DFT results

With AM05, we obtain for Ir<sub>2</sub>S<sub>3</sub> (iridium(III) sulfide) (Pbcn) a cell volume (Z = 4) of 307.6 Å³.
Calculations on PbTe (Pm-3m) with GFN1-xTB (tight binding) yield a unit cell volume of 50.94 Å³, a number of atoms in the cell of 2 and a volume per atom of 25.47 Å³.
Calculations on MnCdSe<sub>2</sub> (P3m1) with SevenNet-0 (machine-learned potential) yield a volume of the unit cell (4 atoms) of 111.7 Å³.
Calculations on Mn<sub>4</sub>VH<sub>5</sub> (I4/m) with DFT-r2SCAN yield a unit cell volume (Z = 2) of 151.6 Å³ and a volume per atom of 7.580 Å³.
With HSE06+D3(BJ), we obtain for NbOI<sub>3</sub> (niobium oxytriiodide) (C2/m) a volume of the unit cell (20 atoms) of 584.9 Å³.
With PET-MAD-S 1.6 (machine-learned potential), we obtain for SnSb (tin antimonide) (P6/mmm) a conventional cell volume of 56.31 Å³ and a number of formula units Z of 1.
Calculations on ordered Hf<sub>0.75</sub>Ti<sub>1.25</sub>C (R3m) with DFT-r2SCAN yield a volume of the conventional unit cell (hexagonal axes) of 526.0 Å³, a number of atoms in the cell of 36 and a volume per atom of 14.61 Å³.
Calculations on PbHfO<sub>4</sub> (Cmmm) with DFT-HSE06 yield a cell volume of 157.1 Å³ and a number of formula units Z of 2.
Calculations on GeSn3O8 (R3m) with rigid-ion Morse (force field) yield a volume of the conventional unit cell (hexagonal axes) of 962.2 Å³, a number of atoms in the cell of 36 and a volume per atom of 26.73 Å³.
Calculations on CdGeBr<sub>6</sub> (R3) with PET-OMAD-S+D3(BJ) (machine-learned potential) yield a volume of the conventional unit cell (hexagonal axes, Z = 3) of 647.5 Å³ and a volume per atom of 26.98 Å³.
With PET-OMat-S (machine-learned potential), we obtain for PdAuAg6In4 (Cm) a conventional cell volume (24 atoms) of 459.1 Å³.
Calculations on MnCs<sub>3</sub>S<sub>4</sub> (P-42<sub>1</sub>c) with DFT-PBE yield a cell volume V of 585.4 Å³ and a number of atoms in the cell of 16.
Calculations on GaAs (gallium arsenide) with rSCAN yield a unit cell volume of 183.3 Å³, a number of atoms in the cell of 8 and a volume per atom of 22.91 Å³.
Calculations on InCdPS (R3m) with r²SCAN+rVV10 yield a unit cell volume (hexagonal axes, Z = 3) of 303.2 Å³.
Calculations on PbTl<sub>6</sub>I<sub>10</sub> (P-31c) with r²SCAN+rVV10 yield a unit cell volume (Z = 2) of 1284 Å³.
Calculations on BaFe2HfO6 (P4/mmm) with DFT-PBEsol (remark: doubtful) yield a cell volume V of 106.3 Å³ and a number of atoms in the cell of 10.